First-principles data

HfN/HfO2 (2.1 nm)/SiO2 (0.6 nm) with 3 C in the oxygen plane | PBE | VGS(th) 0.302 V | log10 of the gate leakage current density -4.68 A/cm² | effective work function φ_eff 4.51 eV | work per unit area to separate the interface into two free surfaces 8.74 J m⁻²